DFT results

Compound & Space group & Method & Result \\
\hline
PuAg$_{2}$Cs$_{2}$Te$_{4}$ & C2/m & r2SCAN+rVV10 & NN Ag–Te separation 2.81 Å; NN Pu–Te separation 3.07 Å; NN Cs–Te separation 3.78 Å \\
CeTe$_{2}$Se & Cmcm & r2SCAN+rVV10 & NN Ce–Se separation 2.99 Å; first-neighbor distance r(Te–Te) 3.04 Å \\